| Crystal | Space group | System | Functional | Remark | Result |
|---|---|---|---|---|---|
| cesium tetrachloroplatinate (Cs2PtCl4) | P4/mmm | holes | HSE06+SOC | The holes are so heavy that they may hop rather than move in bands, which the calculation assumes | Seebeck coefficient at 600 K and a carrier concentration of 1e+18 cm⁻³ 758 μV/K; Seebeck coefficient at 600 K and a carrier concentration of 1e+19 cm⁻³ 560 μV/K; Seebeck coefficient at 600 K and a carrier concentration of 1e+20 cm⁻³ 362 μV/K; Seebeck coefficient at 600 K and a carrier concentration of 1e+21 cm⁻³ 173 μV/K |
| Ca3InP3 | Pnma | lithium-on-calcium substitution (Li(Ca)), 4c site at fractional coordinates (0.27, 0.25, 0.29), growth optimized for forming this defect | r2SCAN with HSE06 band edges | further charges may be stable | formation energy for E_F in the middle of the band gap 0.46 eV |